First-principles data

formula; symmetry; case; method; lowest static mode wavenumber in the superlattice at 300 K from SCPH using an r2SCAN-corrected machine-learned force field [cm-1]; lowest cell-doubling ω_static (SCPH, 300 K, r2SCAN-corrected MLP) [cm-1]; static frequency of the lowest Γ-point optical phonon at 300 K from SCPH with an r2SCAN-corrected potential [cm-1]; static frequency of the lowest zone-center optical phonon, if polar, at 300 K (SCPH, r2SCAN-corrected potential) [cm-1]; lattice anharmonicity σ at 300 K calculated by SCPH with an r2SCAN+rVV10-corrected machine-learning force field; F_vib(300 K, SCPH, r2SCAN-corrected MLIP) [meV per atom]
SrAs₂; P2₁/c, monoclinic; temperature: 300; self-consistent phonons (a learned potential corrected by r²SCAN+rVV10, on DFT's structure as the potential relaxed it when warm); 16; 16; 19; 19; 0.26; -47.0